First-principles data

When W₃RhP₂ in R3̄m is calculated with r2SCAN+rVV10, the density is 13.23 g/cm³, the energy above competing phases is 348 meV/atom, the cohesive energy is 6.43 eV/atom and the states at Fermi level is 0.47 per eV per atom.

When negative charge carriers (e⁻) in LaGaO₃ in Imma is calculated with r2SCAN+SOC, the highest power factor over relaxation time (300 K) is 2.7 ×10¹⁰ W/(m K² s), the highest power factor over relaxation time (600 K) is 7.3 ×10¹⁰ W/(m K² s) and the highest power factor over relaxation time (900 K) is 12 ×10¹⁰ W/(m K² s).